Calculated properties

r²SCAN+rVV10 gives the KHgS (001) surface (C2/m) (14.2-Å-thick slab) (remark: doubtful: it includes the strain energy of another functional's geometry) an E_surf of 0.27 J/m^2.
r2SCAN meta-GGA gives the V4ZnSi7 (130) surface (C2/c) an E_surf of 2.03 J/m^2.
HSE06 hybrid DFT gives the CdHg2Zn2Se5 (100) surface (I-4m2) (8.3-Å-thick slab) an E_surf of 0.24 J/m^2.
r2SCAN meta-GGA predicts that the Pb3Ru3O11 (110) surface (Pn-3) has an E_surf of 0.79 J/m^2.
GGA-PBEsol predicts that the Ti3N2 (01-15) surface (R-3c) has an E_surf of 2.77 J/m^2.
r2SCAN meta-GGA gives the Bi3Ni2CoO8 (100) surface (Pmc21) (remark: may be polar) an E_surf of 0.74 J/m^2.
r²SCAN+U predicts that the Ba3HgMn2(SO4)6 (11-20) surface (P312) has an E_surf of 0.51 J/m^2.
r²SCAN+SOC gives the (11-20) surface of BaMg2Au (R3m) (4.8 Å film) (remark: doubtful: it includes the strain energy of another functional's geometry) an E_surf of 0.58 J/m^2.
r²SCAN+SOC predicts that the ThPtIn (10-10) surface (P-62m) (19.5-Å-thick slab) (remark: doubtful: it includes the strain energy of another functional's geometry) has an E_surf of 1.52 J/m^2.
r2SCAN meta-GGA predicts that the β-silver orthovanadate (110) surface has an E_surf of 0.46 J/m^2.
r2SCAN meta-GGA gives the BaPd2O3 (100) surface (I41/amd) an E_surf of 1.14 J/m^2.
r2SCAN meta-GGA gives the Hf3Cu4Sn4 (210) surface (P-43m) an E_surf of 1.48 J/m^2.
r2SCAN meta-GGA gives the (10-1) surface of Y2Bi2O7 (P21) (ending in O over Bi) an E_surf of 0.70 J/m^2.
r2SCAN meta-GGA predicts that the (111) surface of C15 LaMg2 (Fd-3m) has an E_surf of 0.90 J/m^2.
r²SCAN+rVV10 gives the CuBe3AlTe5 (232) surface (P1) an E_surf of 0.57 J/m^2.
RPBE gives the Dy2Ir3Ga9 (001) surface (Cmcm) an E_surf of 1.14 J/m^2.
BEEF-vdW gives the (10-10) surface of Nb5Mo4 (P-3m1) (7.8 Å film) (remark: doubtful: it includes the strain energy of another functional's geometry) an E_surf of 2.88 J/m^2.
r2SCAN meta-GGA predicts that the La4CuO7 (20-1) surface (C2/m) (O termination above La) has an E_surf of 0.74 J/m^2.
r²SCAN+rVV10 predicts that the (131) surface of LuCrB4 (Cmmm) (no spin) has an E_surf of 2.99 J/m^2.
r2SCAN meta-GGA predicts that the RuTeSe (201) surface (P213) has an E_surf of 1.23 J/m^2.
r2SCAN meta-GGA predicts that the MgFeH3 (211) surface (Pm-3m) has an E_surf of 1.10 J/m^2.
SevenNet-l3i5 (machine-learned potential) gives the YNi4GaAl2 (11-20) surface (R-3m) (10.0-Å-thick slab) an E_surf of 1.31 J/m^2.
r2SCAN meta-GGA gives the NaCuSi3S7 (11-20) surface (P31) an E_surf of 0.38 J/m^2.
r2SCAN meta-GGA predicts that the Mg3Ru2 (110) surface (P4132) (a half-occupied layer of Mg termination above Mg, 2 Mg and 2 Ru) has an E_surf of 1.40 J/m^2.
GGA-PBEsol gives the Sr6N2OF3 (010) surface (C2/m) (11.1-Å-thick slab) an E_surf of 0.76 J/m^2.
HSE06 hybrid DFT gives the (101) surface of Hf5SnSb2 (I4/mcm) (5.0 Å film) (remark: doubtful: it includes the strain energy of another functional's geometry) an E_surf of 1.23 J/m^2.
r2SCAN meta-GGA gives the YPt2Zn4 (321) surface (I4/mmm) an E_surf of 1.24 J/m^2.
r²SCAN+U predicts that the (101) surface of Sr2NiIrO6 (P21/c) has an E_surf of 1.18 J/m^2.
r2SCAN meta-GGA gives the LaNiAs (10-14) surface (P63/mmc) (spin-unpolarized) an E_surf of 1.04 J/m^2.
r2SCAN meta-GGA gives the Ba3Ta6Si4O26 (10-10) surface (P-62m) (2 O termination above Ba) an E_surf of 1.16 J/m^2.
r2SCAN meta-GGA predicts that the Sc4Pt5In (101) surface (P4/mmm) (a half-occupied layer of PtIn termination above ScPt) has an E_surf of 1.68 J/m^2.
r²SCAN+rVV10 gives the (001) surface of As16S17 (P2) (remark: perhaps lowered by a distortion) an E_surf of 0.13 J/m^2.